Calculations on BaLa2Se3 (space group P-3m1) with r²SCAN yield a unit cell volume of 184.5 Å³ and a number of atoms in the cell of 6.
Calculations on Zr2HfIn3 (space group P4/mmm, no. 123) with GGA-PBEsol yield a unit cell volume (Z = 1) of 126.6 Å³ and a volume per atom of 21.09 Å³.